Calculations on CuBSe2 (#115) with DFT (r2SCAN) yield a density of 5.68 g cm⁻³, a formation energy ΔEcp relative to the most competing phases of 142 meV atom⁻¹ and a cohesive energy (E_coh) of 3.87 eV per atom. Calculations on Cs3HoEr2Te6 (#12) with r²SCAN+rVV10 (remark: 4f levels left out) yield an E_hull of 0.0 meV atom⁻¹, a density of 6.03 g cm⁻³ and a formation energy E_f calculated with spin–orbit coupling (SOC) of -1.631 eV per atom. With DFT (r2SCAN), we obtain for La8NiGa2 (C2/m) a stiffness matrix element C44 of 24.7 GPa, a stiffness matrix element C55 of 10.5 GPa, a stiffness matrix element C66 of 21.7 GPa, a stiffness matrix element C15 of 0.2 GPa, a stiffness matrix element C25 of 0.8 GPa and a stiffness matrix element C35 of -6.9 GPa. With r²SCAN+U+rVV10, we obtain for C6H10CoO6 (#15) an effective mass of holes at 8° to the ab-plane normal of 13 m_e, a b-axis hole effective mass of 23 m_e and a m* of holes at 8° from the a-axis of 32 m_e. With DFT (r2SCAN), we obtain for SrSiO3 (Pna21) a specific heat at constant volume at 298 K of 0.531 J/g·K. Calculations on C22H20F12HgN4P2 (#2) with r²SCAN+rVV10 yield a computed band gap of 4.0 eV. With PET-OMat-S (machine-learned potential), we obtain for ordered Cd0.25Hg0.75Te (#121) an average volume per atom of 37 Å³ per atom. With r²SCAN+rVV10, we obtain for C12H16CdK2N12O16 (#12) an O 2p electron count per atom (filled states) of 4.8, a mean energy of the filled oxygen 2p states measured from the valence band edge of -2.71 eV, a N 2p electron count per atom (filled states) of 4.0, a mean energy of the filled nitrogen 2p states measured from the valence band edge of -4.85 eV, a H 1s electron count per atom (filled states) of 0.4 and a mean energy of the filled hydrogen 1s states measured from the valence band edge of -7.08 eV.